* CoNi3Sn2 [P-3m1], -1.2% biaxial strain in the (0001) plane: HISS calculated energy band gap 0.00 eV
* ordered MgSiSb1.5P0.5 [C2, #5]: HSE06 calculated energy band gap 1.38 eV
* Rh2Ta [Pnma, #62], Rh/Ta site exchange, charge: 0: r²SCAN close anti-site pair energy 2.35 eV
* ordered CaMg1.5Zn0.5(10-10) surface [P63/mmc, #194], 15.9-Å-thick slab: MACE-MPA-0 (machine-learned potential) surface energy γ 0.61 J/m²
* Mg3O8Ti3 [C2/m, #12]: r²SCAN+U crystallographic density D_x 3.73 g cm⁻³, energy relative to competing phases 0 meV atom⁻¹
* ordered Cd0.6Zn0.4Se0.6S0.2Te0.2 [Cm, #8], +1% strain applied along the [010] axis: r²SCAN atomic volume 26.7 A^3/atom
* CMgSc2 [R-3m, #166]: r²SCAN modulus of elasticity in shear 23 GPa, Young's modulus of elasticity 61 GPa
* FeNiPt4Ga2 [P4/mmm]: r²SCAN on-site magnetic moment m_Fe 3.30 μ_B, on-site magnetic moment m_Ni -0.80 μ_B, on-site magnetic moment m_Pt 0.05 μ_B
* Mn2ZrGe4O12 [P4/nbm], at 300 K: r²SCAN+U heat-carrier mean free path (median) 35 nm, median heat-carrier speed 3.2 km s⁻¹, median phonon lifetime (heat-carrying modes) 8.6 ps
* Al9BaCo2(10-10) surface [P6/mmm, #191], treated as non-magnetic: r²SCAN surface energy γ 1.38 J/m²
* O10Sc2Si3Sr [P21/m, #11]: HSE06 calculated energy band gap 6.79 eV
* In2MgSrZn [I4mm, #107]: r²SCAN DOS at E_F 0.41 per eV per atom
* Cu4NaSb2 [R-3m, #166]: r²SCAN R at λ = 450 nm 45 %, R at λ = 550 nm 45 %, R at λ = 633 nm 40 %, R at λ = 650 nm 39 %
* C2CrGa2Ta3 [P3m1, #156]: r²SCAN average Bader charge of Ta 1.31 e, average Bader charge of Cr 1.07 e, average Bader charge of Ga -0.61 e, average Bader charge of C -1.89 e
* P4Sr3 [Fdd2, #43]: r²SCAN+rVV10 energy above hull (E_hull) 0.0 meV atom⁻¹, atomization energy per atom 4.02 eV atom⁻¹, crystallographic density D_x 3.56 g cm⁻³
* LaPd [Cmcm]: r²SCAN rms vibrational amplitude of La in the a direction at 298 K 0.112 angstrom, RMS atomic displacement (La, b axis, 298 K) 0.120 angstrom, rms displacement of La along c at 298 K 0.129 angstrom, rms vibrational amplitude of Pd in the a direction at 298 K 0.138 angstrom, RMS atomic displacement (Pd, b axis, 298 K) 0.133 angstrom, rms displacement of Pd along c at 298 K 0.126 angstrom
* HfNTi [Cmmm, #65]: GGA-PBEsol atomic volume 13.5 A^3/atom
* beta-silicon nitride [P63/m, #176], Ga incorporated on the Si sublattice: the study of a defect (r²SCAN, along one configuration coordinate) FWHM of the defect emission band at 300 K 0.60 eV, defect Huang-Rhys factor S 7.5
* Br2O4Pb3Po [Amm2, #38]: r²SCAN electron effective mass 0.39 m_0
* Ba6Ga5O [R-3c], (0001) surface, ending in Ga over 3 Ba: r²SCAN work function φ 2.74 eV
* ScIn3/N-terminated diamond(100) interface: r²SCAN with HSE06 band edges (remark: this method failed its lab check) electron injection barrier 3.36 eV, hole injection barrier 1.93 eV
* MnFe [P4/mmm]: r²SCAN average Bader charge of Mn 0.17 e, average Bader charge of Fe -0.17 e
* WMn3Al4Si4 [C2/m]: PBEsol+DMFT at 600 K with a fixed double counting, paramagnetic DMFT-calculated electronic gap of the paramagnet 0.0 eV, mass renormalisation factor within DMFT 1.36, coefficient of the T-linear electronic heat capacity per formula unit in DMFT 20.6 mJ/(mol K²), largest equal-time local moment along one axis in DMFT 1.85 μ_B, local magnetic moment at long times in dynamical mean-field theory 0.38 μ_B
* O1-nickel dioxide [P-3m1, #164]: LDA lowest q = 0 optical phonon frequency ν_opt (minus sign if imaginary) 514.0 cm-1